WMoSe4 (space group Cmm2)
functional: HSE06 with spin–orbit coupling
ratio of electrical conductivity to relaxation time at 900 K without doping: 0.0014 ×10¹⁸ per Ω m s

yttrium scandate (YScO3) (space group P6_3/mmc, no. 194)
functional: DFT-r2SCAN
average LO phonon energy: 69 meV

AlAu6Ti (space group C2/m, no. 12)
functional: DFT-r2SCAN
nearest-neighbour Au–Al distance: 2.70 Å
nearest-neighbour Ti–Au distance: 2.77 Å

Sc4Se3S (space group Cmmm)
functional: DFT-r2SCAN
ħω_p: 3.6 eV
root mean square electron velocity on the Fermi surface: 0.44 ×10⁶ m/s
Allen–Dynes logarithmically averaged phonon energy: 15 meV
α²F(ω)/ω-weighted RMS phonon energy: 18 meV
EPC constant λ × second moment of the phonon energy ⟨ω²⟩: 190 meV²
phonon energy at which the cumulative electron-phonon coupling λ(ω) reaches half its total: 16 meV

Ga3ZnNaAs2Se2 (space group P3m1, no. 156)
functional: DFT-r2SCAN
calculated energy gap: 0.74 eV

Mg2CaRb3F9 (space group P-3m1, no. 164)
functional: DFT-r2SCAN
E_hull: 3 meV/atom
cohesive energy: 4.65 eV per atom
density: 3.92 g/cm³

alpha-magnesium sulfate
functional: G0W0+BSE
exciton binding energy (lowest direct state): 1.440 eV
refractive index at λ = 589 nm from the Bethe–Salpeter equation: 1.573
lab value: refractive index 1.56 (orthorhombic, at 589 nm, single value)

hafnon (hafnium silicate), ε_biax = +1% in the (110) plane
functional: SevenNet-l3i5 (machine-learned potential)
strain-induced change in total energy: 2.132 meV/atom
mean in-plane stress (negative in compression): 3.103 GPa

post-perovskite magnesium metasilicate
functional: SCAN+rVV10
calculated E_g^dir: 5.983 eV
lab value: MgSiO3 (enstatite, Pbca): band gap 8.8 eV (300 K, normal-incidence specular reflectance)

Al5O6(BO3) (space group Cmc21), (110) surface, ending in B over O, from the bulk band edges
functional: DFT-r2SCAN
VBM depth below vacuum: 8.39 eV

BaCuSe2O6 (space group C2/c, no. 15)
functional: DFT-r2SCAN
centroid of the Ba-projected phonon DOS: 91 1/cm
centroid of the Cu-projected phonon DOS: 211 1/cm
centroid of the Se-projected phonon DOS: 249 1/cm
centroid of the O-projected phonon DOS: 420 1/cm

Zn2AgLa (space group R-3m, no. 166)
functional: PET-OMat-S (machine-learned potential)
remark: doubtful: it relaxed to a cell whose proportions differ from the given one's by over 8%
shear modulus (VRH average): 13.07 GPa
Young's modulus (Voigt–Reuss–Hill average): 36.23 GPa
c11: 97.05 GPa
c12: 51.46 GPa
c13: 48.56 GPa
c33: 46.10 GPa